crystal, symmetry, functional, remark, result
RhGeTe, P21, DFT-r2SCAN, -, DOS effective mass md* of the conduction band 1.3 m0; Nc at room temperature 3.7e+19 cm⁻³; E_CB2 − E_CB1 0.31 eV; hole mass 0.53 m0; valence band DOS mass 1.3 m0; effective density of states in the valence band at room temperature 3.9e+19 cm⁻³
amorphous aluminum titanium silicon zinc oxide (Al0.64Ti0.19Si0.11Zn0.06O1.62), -, r²SCAN+rVV10, a learned potential made the glass, ρ 3.321 g/cm3; tensile modulus 136.215 GPa; mean coordination of the cations 4.689; average distance between bonded atoms 1.832 Å; energy of formation -3.119 eV per atom
Ag4(SeO4)I2, Pna21, DFT-r2SCAN, -, convex hull distance ΔE_hull 6 meV per atom; E_coh 2.99 eV per atom; mass density 6.25 g/cm3; SOC-corrected formation energy -0.443 eV per atom
Pd5Ag7, C2/m, DFT-r2SCAN, -, reflectance at a wavelength of 450 nm 52 %; reflectance at a wavelength of 550 nm 57 %; reflectance at a wavelength of 633 nm 59 %; reflectance at a wavelength of 650 nm 59 %